| compound | symmetry | system | theory | calculated energy gap [eV] |
|---|---|---|---|---|
| Sr2FeRuO6 | C2/m | - | HSE06 | 2.37 |
| Co₂NiPt | Pmma, No. 51 | - | HSE06 | 0.00 |
| Pd16Se7 | I-43m | - | r²SCAN | 0.00 |
| Y₂Pt₆Al | - | film with its surfaces parallel to the (001) planes, about 12 Å thick, orientation given in the ordered crystal's axes, with palladium in place of the outermost platinum | HSE06 | 0.00 |